First-principles data

| Formula | Space group | Theory | Volume of the unit cell (Z = 4) [Å³] |
|---|---|---|---|
| Ba2GeS3 | C2/c | PBEsol | 679.0 |